Computed values

TM gives Au7CuPd [P312, #149] a computed energy gap of 0.00 eV.
DFT-r2SCAN predicts that Ba2InRuO6 [Fm-3m] has a ratio of bulk modulus to shear modulus of 1.80, a longitudinal sound velocity of 6.22 km/s, a vt of 3.51 km/s, an average sound speed v_avg of 3.90 km/s, a Debye temperature TD of 484 K and a κL,min of 1.3 W/(m·K).
DFT-r2SCAN predicts that the Ni31Si12 (0001) surface [P321, #150] (outermost layer 3 Ni, subsurface Ni) has a work function φ of 4.45 eV.
DFT-r2SCAN gives Zr4Bi2Sb [I-42d] a shortest Zr–Sb bond length of 2.93 angstrom and a shortest Zr–Bi bond length of 3.01 angstrom.
DFT-r2SCAN gives Ag3La2ScSn4 [P-4m2, #115] a ⟨ε2^inter⟩ (800–2500 nm) of 25.
DFT-r2SCAN predicts that Zr3RuSi3 [C2/m] has a V/N of 17.2 Å³ per atom.
DFT-r2SCAN predicts that AsS4Y5 [Immm, #71] has an ε2^inter(3 eV) of 2.3 and an ε2^inter(5 eV) of 4.7.
DFT-HSE06 predicts that CdTe5Zn4 [P3m1, #156] has a computed energy gap of 1.86 eV.
r2SCAN shifted to the HSE06 gap gives Ga8O8Pt [Fm-3m, #225] a static refractive index n(0) of 2.31, an electronic dielectric constant of 5.34, a n(589 nm) of 2.43, an Abbe value of 13, a direct absorption onset at α = 1 μm⁻¹ of 2.91 eV and a computed blueshift of the absorption onset from the bandgap of 0.02 eV.
DFT-r2SCAN gives CuS2Sm [P2_1/c, #14] (remark: 4f levels left out) an energy above the convex hull of 0.0 meV atom⁻¹ and a theoretical density of 5.97 g/cm^3.
r2SCAN+SOC predicts that CB electrons in GePdTi [Pnma, #62] (remark: The undoped crystal's own electrons and holes change the coefficient by 10 μV/K or more up to 10²⁰ per cm³ at 300 K, up to 10²¹ at 600 K and up to 10²¹ at 900 K, and the second set's often at heavier doping and lower temperature too. Those values, of which some even have their sign reversed, hang on the overlap, and on giving electrons and holes the same relaxation time. HSE06 gives these bands no gap) has a thermopower S with 1e+18 carriers/cm³ at 900 K of 15 μV K⁻¹, a thermopower S with 1e+19 carriers/cm³ at 900 K of 15 μV K⁻¹, a thermopower S with 1e+20 carriers/cm³ at 900 K of 8 μV K⁻¹ and a thermopower S with 1e+21 carriers/cm³ at 900 K of -44 μV K⁻¹.
DFT-r2SCAN gives Sc2Si2Zn [C2/m, #12] a heat of formation of -0.67 eV per atom.
r2SCAN+U predicts that Ca3Cu3(PO4)4 [P21/c] has a Curie temperature TC of 2.9 K, a T_ord (mean field) of 24 K, a Weiss temperature of -17 K and an energy span of the magnon dispersion of 12 meV. In experiments on it, the Curie temperature is 0.8 K.
DFT-r2SCAN gives Ba2HfN4Nb [P4mm, #99] a real part of the dielectric function at 633 nm of 3.8 and an imaginary dielectric function ε2(633 nm) of 1.5.
DFT-HSE06 predicts that CdCl6TlV [C2/c, #15] has a computed energy gap of 2.67 eV.
r2SCAN+rVV10 gives single-layer BiOCl supported on NbN(100) a monolayer–substrate separation of 2.78 angstrom, a contact work function of 3.14 eV and a change in vacuum level upon adsorption of the 2D material of 0.954 eV.
DFT-r2SCAN gives AgAs2CaCu2 [P-3m1, #164] a modulus of the arsenic nuclear quadrupole coupling e²Qq/h of 23.3 MHz and a highest zero-field quadrupole resonance frequency of the As nuclei of 11.6 MHz.
r2SCAN+rVV10 predicts that AgBi2In [P4/mmm, #123] has a Drude plasma frequency of 6.93 eV, a Fermi velocity vF (rms) of 11.4 ×10⁵ m/s, an electrical resistivity times electron MFP of 12.3 ×10⁻¹⁶ Ω m², a min. plasma freq. of 6.03 eV, a max. plasma freq. of 7.33 eV and a figure of merit ρλ along the optimal transport axis of 11.0 ×10⁻¹⁶ Ω m².
DFT-r2SCAN predicts that Ca4N2S [Cmcm, #63] has an energy above the convex hull of 17 meV atom⁻¹, a crystal binding energy relative to isolated atoms of 4.35 eV per atom and a theoretical density of 2.76 g/cm^3.
DFT-r2SCAN predicts that Ga21Ni10Y4 [C2/m, #12] has an Y 4d projected DOS at the Fermi level (states/eV per Y atom) of 0.38, a Ni 3d projected DOS at the Fermi level (states/eV per Ni atom) of 0.32, a Ga 4s projected DOS at the Fermi level (states/eV per Ga atom) of 0.038 and a Ga 4p projected DOS at the Fermi level (states/eV per Ga atom) of 0.18.
DFT-HSE06 predicts that FeMnNi5Pt [Amm2, #38] has an average DOS within approximately ±0.2 eV of the Fermi level of 0.157 states/eV per atom, a spin polarisation in the vicinity of the Fermi level of 29.57 % and a largest on-site spin moment of 3.928 μB.
DFT-r2SCAN predicts that Ag2AuCu [P4/nmm, #129] has a per-atom electron population of the occupied Cu(3d) states of 9.8, a centroid of the occupied Cu 3d PDOS (EF = 0) of -2.51 eV, a per-atom electron population of the occupied Ag(4d) states of 9.9, a centroid of the occupied Ag 4d PDOS (EF = 0) of -4.81 eV, a per-atom electron population of the occupied Au(5d) states of 9.8 and a centroid of the occupied Au 5d PDOS (EF = 0) of -4.66 eV.
DFT-r2SCAN gives Sc2IrPtIn4 [Amm2] a Bader partial charge averaged over Sc sites of 1.59 e, a Bader partial charge averaged over Ir sites of -1.76 e, a Bader partial charge averaged over Pt sites of -1.74 e and a Bader partial charge averaged over In sites of 0.08 e.
DFT-r2SCAN gives Pt7Ag3 [Amm2] a density of states at the Fermi level of 0.98 per eV per atom.